Calculated properties

* Ti2Ir5Rh [I4/mmm]: optPBE-vdW unit cell volume (16 atoms) 234.5 Å³
* tetragonal Mg4Ta2Pd3Ir3 [P4/mmm]: PET-OMat-S (machine-learned potential) unit cell volume 190.9 Å³, number of formula units Z 1
* cubic SrMg [Pm-3m]: r²SCAN unit cell volume (Z = 1) 73.96 Å³
* GaAlSb2 [R3m]: SevenNet-0 (machine-learned potential) unit cell volume (hexagonal axes) 362.5 Å³, number of formula units Z 3
* antifluorite Rb2Se [Fm-3m]: WC unit cell volume (12 atoms) 489.9 Å³
* orthorhombic ScNiAs [Pnma]: r²SCAN unit cell volume 181.8 Å³, number of atoms in the cell 12
* Cs2TlPdF6 [Fm-3m]: r²SCAN unit cell volume (Z = 4) 787.6 Å³
* Zn5STe4 [Imm2]: GGA-PBEsol unit cell volume (20 atoms) 520.0 Å³